First-principles data

PET-OMat-S+D3(BJ) (machine-learned potential) run on SnPbI4 (space group P2/m) finished: cell volume V = 246.5 Å³, number of atoms in the cell = 6
PBEsol run on VBiBa2N4 (space group P4mm) finished: unit cell volume (8 atoms) = 141.0 Å³